DFT results

Sc$_{4}$ZrN$_{5}$ in #87
functional: DFT-HSE06
unit cell volume: 227.7 Å³
number of atoms in the cell: 20
volume per atom: 11.39 Å³

A15 Nb3Ga in Pm-3n
functional: DFT-r2SCAN
cell volume V: 137.7 Å³
number of formula units Z: 2
volume per atom: 17.21 Å³

ZrTiZn4 in Pmmm
functional: r2SCAN+D3(BJ)
cell volume V: 93.89 Å³
number of formula units Z: 1

RbZnAuTe$_{2}$ in #67
functional: DFT-HSE06
volume of the conventional unit cell (Z = 4): 688.5 Å³

AuTeI in P21/c
functional: vdW-DF3-opt2
cell volume: 387.7 Å³
number of formula units Z: 4

LaAuSn in #186
functional: SevenNet-l3i5 (machine-learned potential)
volume of the unit cell: 159.9 Å³
number of formula units Z: 2

TlNpNbO6 in P-31c
functional: r2SCAN+U
unit-cell volume: 317.3 Å³
number of atoms in the cell: 18

β-YF3-type YbF$_{3}$
functional: SCAN+rVV10
cell volume (Z = 4): 175.7 Å³
volume per atom: 10.98 Å³

alpha-Al$_{2}$O$_{3}$ in #167
functional: SevenNet-0 (machine-learned potential)
cell volume (hexagonal axes, 30 atoms): 262.7 Å³

Tl$_{5}$AsSe in #11
functional: r2SCAN+rVV10
unit-cell volume: 426.3 Å³
number of atoms in the cell: 14

ErFeO3 in Pnma
functional: HSEsol
unit-cell volume (Z = 4): 214.6 Å³
volume per atom: 10.73 Å³

ZrNbO4 in C2/m
functional: DFT-r2SCAN
unit-cell volume (24 atoms): 336.2 Å³

RbThSbSe in #160
functional: r2SCAN+rVV10
cell volume V (hexagonal axes, Z = 3): 431.6 Å³

MgNb2O6 in C2/m
functional: DFT-PBEsol
cell volume V: 221.8 Å³
number of atoms in the cell: 18

Sr2PtO3 in Ama2
functional: r2SCAN+rVV10
conventional cell volume: 382.6 Å³
number of formula units Z: 4

BaHfTe$_{2}$ in #194
functional: DFT-r2SCAN
unit cell volume (Z = 2): 253.1 Å³
volume per atom: 31.64 Å³

Fe3Ga2Al in P4/mmm
functional: AM05
cell volume (6 atoms): 69.37 Å³

CuSi$_{3}$ in #12
functional: DFT-r2SCAN
conventional cell volume (160 atoms): 2808 Å³

SrMg4Ir2 in P42/mnm
functional: DFT-r2SCAN
unit cell volume: 289.5 Å³
number of atoms in the cell: 14

Cd2ZnTe3 in I-4m2
functional: DFT-PBEsol
unit cell volume: 384.6 Å³
number of atoms in the cell: 12

K$_{4}$CuF$_{6}$ in #139
functional: DFT-HSE06
cell volume V: 387.4 Å³
number of atoms in the cell: 22

GdS in Fm-3m
functional: r2SCAN+rVV10
unit cell volume: 172.6 Å³
number of formula units Z: 4

ordered W$_{1.5}$Mo$_{1.5}$Al in #115
functional: r2SCAN+SOC
cell volume: 123.3 Å³
number of atoms in the cell: 8

Cs$_{2}$Fe$_{5}$O$_{8}$ in #156
functional: r2SCAN+rVV10
unit cell volume: 217.2 Å³
number of atoms in the cell: 15

La$_{3}$BiSe$_{6}$ in #36
functional: r2SCAN+rVV10
unit cell volume (40 atoms): 1222 Å³

hcp Fe in P63/mmc
functional: RPBE
unit cell volume: 21.05 Å³
number of atoms in the cell: 2

Ba$_{2}$NdAlO$_{5}$ in #4
functional: r2SCAN+rVV10
unit cell volume (Z = 2): 296.6 Å³

Ruddlesden–Popper Ba$_{3}$Zr$_{2}$O$_{7}$
functional: DFT-HSE06
cell volume V: 382.8 Å³
number of atoms in the cell: 24

V$_{2}$InO$_{6}$ in #12
functional: DFT-r2SCAN
unit cell volume (18 atoms): 205.5 Å³

Sn4AsP3 in Pm-3m
functional: DFT-PBE
volume of the unit cell: 180.4 Å³
number of formula units Z: 1

InBr in Cmcm
functional: r2SCAN+rVV10
volume of the conventional unit cell: 248.9 Å³
number of formula units Z: 4

Li$_{2}$Mn$_{3}$CrO$_{8}$ in #12
functional: r2SCAN+U
unit cell volume: 278.9 Å³
number of atoms in the cell: 28